{"compound": "fcc metallic silver", "method": "MACE-MPA-0 (machine-learned potential)", "conventional cell volume [Å³]": 72.07, "number of atoms in the cell": 4}
{"compound": "rhombohedral Pb₂ZrNbO₆", "space_group": "No. 160", "method": "SevenNet-0 (machine-learned potential)", "cell volume V (hexagonal axes) [Å³]": 437.7, "number of formula units Z": 3}
{"compound": "monoclinic AuSb₂As₂", "space_group": "No. 12", "method": "r2SCAN+rVV10", "cell volume [Å³]": 235.6, "number of formula units Z": 2}
{"compound": "tetragonal Na₂MgSnS₄", "space_group": "No. 121", "method": "PET-MAD-S 1.6+D3(BJ) (machine-learned potential)", "cell volume V [Å³]": 335.9, "number of formula units Z": 2}
{"compound": "vacancy-ordered double perovskite Rb2TeCl6", "space_group": "Fm-3m", "method": "r2SCAN+rVV10", "unit cell volume [Å³]": 1044, "number of formula units Z": 4}
{"compound": "cubic ZnZrRuRh", "space_group": "No. 216", "method": "rSCAN", "cell volume V [Å³]": 245.3, "number of atoms in the cell": 16}
{"compound": "graphite (carbon)", "space_group": "No. 194", "method": "r2SCAN+rVV10", "volume of the unit cell (4 atoms) [Å³]": 34.88, "volume per atom [Å³]": 8.720}
{"compound": "hexagonal Ti₄SnN₂O", "space_group": "No. 187", "method": "GGA-PBEsol", "volume of the unit cell [Å³]": 94.14, "number of atoms in the cell": 8}
{"compound": "CdSnO2", "space_group": "Cm", "method": "GGA-PBEsol", "conventional cell volume [Å³]": 440.8, "number of atoms in the cell": 24}
{"compound": "hexagonal HfRuGe", "space_group": "No. 189", "method": "GGA-PBEsol", "cell volume V [Å³]": 143.3, "number of formula units Z": 3}
{"compound": "hexagonal EuZn₅", "space_group": "No. 191", "method": "r²SCAN", "cell volume [Å³]": 105.0, "number of atoms in the cell": 6}
{"compound": "CsCl-type TlBr", "space_group": "Pm-3m", "method": "r2SCANh", "cell volume V (2 atoms) [Å³]": 63.84, "volume per atom [Å³]": 31.92}
{"compound": "rhombohedral silicon oxide phosphate (Si₅O(PO₄)₆)", "space_group": "No. 148", "method": "r²SCAN", "unit cell volume (hexagonal axes) [Å³]": 1297, "number of formula units Z": 3}
{"compound": "orthorhombic CoNi", "space_group": "No. 51", "method": "r²SCAN", "volume of the unit cell [Å³]": 42.44, "number of atoms in the cell": 4, "volume per atom [Å³]": 10.61}
{"compound": "tetragonal TaAuGa₂", "space_group": "No. 123", "method": "AM05", "volume of the unit cell (4 atoms) [Å³]": 63.39}
{"compound": "monoclinic Sr₂PbTiO₆", "space_group": "No. 14", "method": "r²SCAN", "unit-cell volume (20 atoms) [Å³]": 265.2, "volume per atom [Å³]": 13.26}
{"compound": "olivine-type lithium magnesium orthophosphate", "method": "GGA-PBE", "unit cell volume (Z = 4) [Å³]": 290.1, "volume per atom [Å³]": 10.36}
{"compound": "tetragonal BaRu₂Sb₂", "space_group": "No. 129", "method": "GGA-PBE", "unit cell volume [Å³]": 233.8, "number of formula units Z": 2}
{"compound": "TaWS2Se2", "space_group": "Pm", "method": "PBE+D3(BJ)", "conventional cell volume [Å³]": 115.9, "number of atoms in the cell": 6}
{"compound": "cubic LaFe₃O₄", "space_group": "No. 223", "method": "r²SCAN", "unit cell volume [Å³]": 195.5, "number of atoms in the cell": 16}
{"compound": "orthorhombic dibarium titanate (Ba₂TiO₄)", "space_group": "No. 63", "method": "r²SCAN", "cell volume [Å³]": 430.6, "number of atoms in the cell": 28}
{"compound": "monoclinic (C₄H₄N₂)(C₂Br₄)", "space_group": "No. 14", "method": "r2SCAN+rVV10", "unit cell volume [Å³]": 500.2, "number of formula units Z": 2}
{"compound": "Ga5AsNSb3", "space_group": "Cm", "method": "SevenNet-0 (machine-learned potential)", "unit-cell volume (20 atoms) [Å³]": 492.7}
{"compound": "thiospinel zinc thiochromite", "method": "r²SCAN", "unit cell volume (Z = 8) [Å³]": 1001}
{"compound": "monoclinic In₂AlGaSe₄", "space_group": "No. 5", "method": "r²SCAN", "volume of the conventional unit cell [Å³]": 466.1, "number of formula units Z": 2}
{"compound": "Ba3ZrTi2O9", "space_group": "P-3m1", "method": "rigid-ion Morse (force field)", "cell volume V (15 atoms) [Å³]": 201.3, "volume per atom [Å³]": 13.42}
{"compound": "hexagonal AcGe₃", "space_group": "No. 194", "method": "r²SCAN", "unit-cell volume [Å³]": 188.9, "number of formula units Z": 2, "volume per atom [Å³]": 23.61}
{"compound": "rutile GeO2", "space_group": "P42/mnm", "method": "revPBE+D3(BJ)", "unit cell volume [Å³]": 57.36, "number of atoms in the cell": 6, "volume per atom [Å³]": 9.560}
{"compound": "trigonal chromium disulfide (CrS₂)", "space_group": "No. 164", "method": "r2SCAN+rVV10", "unit cell volume (3 atoms) [Å³]": 51.69}
{"compound": "monoclinic Pb₃Sn₂Se₃S₂", "space_group": "No. 8", "method": "PET-OMat-S (machine-learned potential)", "unit-cell volume (20 atoms) [Å³]": 565.0}
{"compound": "orthorhombic LuTa₂B₄", "space_group": "No. 71", "method": "GGA-PBE", "cell volume [Å³]": 155.5, "number of formula units Z": 2}
{"compound": "SrIBr", "space_group": "P-3m1", "method": "r²SCAN", "volume of the unit cell (6 atoms) [Å³]": 259.6}